cubic SrCaHf2O6 [Fm-3m, No. 225] / MACE-MPA-0 (machine-learned potential) / unit cell volume (40 atoms): 560.1 Å³
monoclinic ZrCl4 [P2/c, No. 13] / DFT (LDA) / unit cell volume: 246.1 Å³ / number of formula units Z: 2
rhombohedral In4AlPAs4 [R3m, No. 160] / DFT-PBEsol / unit cell volume (hexagonal axes): 794.6 Å³ / number of formula units Z: 3
monoclinic Fe2CoNi [Cm, No. 8] / EAM (force field) / unit cell volume: 90.57 Å³ / number of formula units Z: 2
cubic CsRbPd2Cl6 [Fm-3m, No. 225] / DFT-r2SCAN / unit cell volume: 987.2 Å³ / number of atoms in the cell: 40
trigonal Pb5SnS3Te3 [P3m1, No. 156] / DFT-r2SCAN / unit cell volume: 361.8 Å³ / number of atoms in the cell: 12
orthorhombic CsBaVF7 [Cmcm, No. 63] / PBE+U / unit cell volume: 780.8 Å³ / number of atoms in the cell: 40
CoPd2Ni [Pmm2] / MACE-MPA-0 (machine-learned potential) / unit cell volume: 53.61 Å³ / number of formula units Z: 1
monoclinic FePSe [P2_1/c, No. 14] / DFT-PBEsol / unit cell volume: 169.7 Å³ / number of atoms in the cell: 12
orthorhombic Ru2PtAgAl6 [Amm2, No. 38] / DFT-r2SCAN / unit cell volume: 285.4 Å³ / number of formula units Z: 2 / volume per atom: 14.27 Å³
LiNiVO4 [Imma] / DFT-PBE / unit cell volume (Z = 4): 279.4 Å³ / volume per atom: 9.980 Å³
cubic Rb2NaSbCl6 [Fm-3m, No. 225] / r²SCAN+rVV10 / unit cell volume: 1184 Å³ / number of formula units Z: 4
rhombohedral CrRuO3 [R3c, No. 161] / DFT-PBE (remark: not the ground state) / unit cell volume (hexagonal axes): 304.5 Å³ / number of atoms in the cell: 30
body-centered cubic Ti / SCAN / unit cell volume: 34.09 Å³ / number of atoms in the cell: 2 / volume per atom: 17.05 Å³
orthorhombic ScWGe2 [Immm, No. 71] / DFT-r2SCAN / unit cell volume (48 atoms): 829.9 Å³
monoclinic CaH2Cl6 [C2/c, No. 15] / r²SCAN+rVV10 / unit cell volume (Z = 4): 902.2 Å³
orthorhombic CuHg2GaS4 [Aem2, No. 39] / SevenNet-l3i5 (machine-learned potential) / unit cell volume (Z = 4): 728.0 Å³
RuCoNi2Al4 [Pmm2] / DFT-PBEsol / unit cell volume (Z = 1): 96.23 Å³
BaMg2AgAl [I4mm] / SOGGA / unit cell volume (10 atoms): 259.8 Å³
MgTi4O8 [F-43m] / DFT-r2SCAN / unit cell volume (Z = 4): 598.5 Å³
tetragonal TaPt6Ga [P4/mmm, No. 123] / DFT-r2SCAN / unit cell volume: 123.0 Å³ / number of atoms in the cell: 8 / volume per atom: 15.37 Å³
rosiaite-type PbSb2O6 / DFT-HSE06 / unit cell volume (9 atoms): 132.8 Å³
Mn2Mo3O8 [P63mc] / RPBE / unit cell volume (26 atoms): 310.2 Å³ / volume per atom: 11.93 Å³
trigonal NbMn8Co3 [P3m1, No. 156] / HSE12s (remark: doubtful: the cell isn't fully relaxed) / unit cell volume (Z = 1): 203.2 Å³
rhombohedral Bi2O3 [R3, No. 146] / DFT-r2SCAN / unit cell volume (hexagonal axes, Z = 36): 3247 Å³ / volume per atom: 18.04 Å³
RbReO3 [Pm-3m] / DFT-r2SCAN / unit cell volume: 61.00 Å³ / number of atoms in the cell: 5
Cs2AgBiCl6 double perovskite [Fm-3m, No. 225] / SevenNet-0+D3(BJ) (machine-learned potential) / unit cell volume: 1263 Å³ / number of atoms in the cell: 40
Li2MgCdBi2 [P-4m2] / PBEsol+D3(BJ) / unit cell volume: 147.5 Å³ / number of atoms in the cell: 6
orthorhombic Ni3Zn3Ge2 [Pmm2, No. 25] / LDA+SOC / unit cell volume: 97.15 Å³ / number of formula units Z: 1
K2NaLiSe2 [P-4m2] / DFT-PBEsol / unit cell volume: 156.9 Å³ / number of formula units Z: 1
L11 PdAg [R-3m] / DFT-PBEsol / unit cell volume (hexagonal axes): 92.85 Å³ / number of atoms in the cell: 6
triclinic Pb15Zr16VO48 [P1, No. 1] / DFT-r2SCAN / unit cell volume (Z = 1): 1162 Å³